formula & symmetry & functional & remark & result \\
\hline
trigonal Pd$_{2}$B & P$\bar{3}$m1, #164 & r2SCAN meta-GGA & - & unit cell volume (Z = 1) 38.37 Å³ \\
cubic Hf$_{3}$Ni$_{3}$Sb$_{4}$ & I$\bar{4}$3d, #220 & r2SCAN+rVV10 & - & volume of the unit cell (Z = 4) 732.0 Å³ \\
CSi7 & Cm & PET-OMat-S (machine-learned potential) & - & conventional cell volume (Z = 2) 279.8 Å³; volume per atom 17.49 Å³ \\
monoclinic ordered WRuGe$_{0.5}$Si$_{3.5}$ & Pm, #6 & MACE-MPA-0 (machine-learned potential) & - & conventional cell volume 161.1 Å³; number of atoms in the cell 12 \\
triclinic Bi$_{4}$Cu$_{4}$W$_{7}$O$_{29}$(SO$_{3}$) & P1, #1 & r2SCAN meta-GGA & - & volume of the conventional unit cell (Z = 1) 635.0 Å³ \\
MnFeZn4 & P4/mmm & HSE06 hybrid DFT & doubtful & conventional cell volume (6 atoms) 86.95 Å³; volume per atom 14.49 Å³ \\
cubic MgScCu$_{4}$ & F$\bar{4}$3m, #216 & DFT (PBEsol) & - & cell volume V (Z = 4) 337.8 Å³ \\
B1 lanthanum phosphide & - & PET-OMat-S (machine-learned potential) & - & volume of the conventional unit cell 221.7 Å³; number of atoms in the cell 8 \\
tetragonal CoCrN$_{2}$ & I$\bar{4}$2d, #122 & r2SCAN meta-GGA & - & unit-cell volume 166.1 Å³; number of formula units Z 4 \\
hexagonal AlBN$_{2}$ & P$\bar{6}$m2, #187 & DFT-LDA & - & cell volume 47.33 Å³; number of atoms in the cell 4 \\
orthorhombic ZrRhP & Pnma, #62 & r2SCAN meta-GGA & - & volume of the unit cell 183.5 Å³; number of formula units Z 4 \\
monoclinic Bi$_{2}$Se$_{3}$O$_{10}$ & C2/c, #15 & DFT (PBEsol) & - & unit cell volume 882.8 Å³; number of formula units Z 4; volume per atom 14.71 Å³ \\
orthorhombic Nb$_{4}$P$_{3}$N & Imm2, #44 & r2SCAN+rVV10 & - & volume of the conventional unit cell 232.8 Å³; number of formula units Z 2; volume per atom 14.55 Å³ \\
rhombohedral zirconium mononitride & R3m, #160 & r2SCAN-L & - & unit-cell volume (hexagonal axes, Z = 6) 148.0 Å³ \\
cubic Li$_{5}$Cu$_{3}$Se$_{4}$ & P$\bar{4}$3m, #215 & r2SCANh & - & unit cell volume (Z = 1) 199.7 Å³ \\
BeSe & P-3m1 & PET-MAD-S 1.6+D3(BJ) (machine-learned potential) & - & unit cell volume (4 atoms) 72.30 Å³; volume per atom 18.08 Å³ \\
tetragonal NiIr & P4/mmm, #123 & SevenNet-0 (machine-learned potential) & - & cell volume 25.47 Å³; number of atoms in the cell 2; volume per atom 12.73 Å³ \\
orthorhombic BWO & Pca2$_{1}$, #29 & LAK & - & unit cell volume 524.5 Å³; number of atoms in the cell 36; volume per atom 14.57 Å³ \\
ZrS3 & P21/m & DFT-LDA & - & unit-cell volume 156.1 Å³; number of formula units Z 2 \\
LaYAl2O6 & R32 & DFT (PBE) & - & cell volume (hexagonal axes) 324.1 Å³; number of atoms in the cell 30; volume per atom 10.80 Å³ \\
orthorhombic BaAu$_{2}$SnSe$_{4}$ & I222, #23 & DFT (PBE) & - & unit cell volume (16 atoms) 490.1 Å³ \\
orthorhombic TaAl & Cmmm, #65 & r2SCAN meta-GGA & - & conventional cell volume 66.20 Å³; number of atoms in the cell 4 \\
monoclinic La$_{3}$AsS$_{3}$ & P2$_{1}$/m, #11 & HSE06 hybrid DFT & - & unit cell volume 405.5 Å³; number of formula units Z 2 \\
orthorhombic NiVTe$_{2}$ & Pmna, #53 & r2SCAN+rVV10 & - & conventional cell volume (16 atoms) 350.2 Å³ \\
tetragonal Pu$_{2}$Ni$_{4}$GaSi$_{3}$ & P$\bar{4}$m2, #115 & r2SCAN meta-GGA & - & unit cell volume (10 atoms) 151.8 Å³ \\
rhombohedral CaPdH$_{2}$ & R$\bar{3}$m, #166 & DFT (PBEsol) & - & unit cell volume (hexagonal axes) 168.4 Å³; number of formula units Z 3; volume per atom 14.04 Å³ \\
C40 tantalum digermanide & - & DFT-LDA & - & volume of the conventional unit cell 139.2 Å³; number of formula units Z 3; volume per atom 15.47 Å³ \\
triclinic PtSi$_{29}$N$_{40}$ & P1, #1 & r2SCAN meta-GGA & - & cell volume 732.9 Å³; number of formula units Z 1 \\
rhombohedral InBiSe$_{2}$ & R3m, #160 & PET-OMat-S (machine-learned potential) & - & unit cell volume (hexagonal axes) 363.8 Å³; number of atoms in the cell 12 \\
Ta2SnGeO8 & I-4 & MACE-MPA-0 (machine-learned potential) & - & cell volume V 275.3 Å³; number of formula units Z 2 \\
MgHgPO4 & P-1 & r2SCAN+rVV10 & - & unit-cell volume 184.4 Å³; number of atoms in the cell 14 \\
trigonal Ga$_{4}$Al$_{2}$As$_{3}$Sb$_{3}$ & P3m1, #156 & WC & - & unit cell volume 310.6 Å³; number of formula units Z 1 \\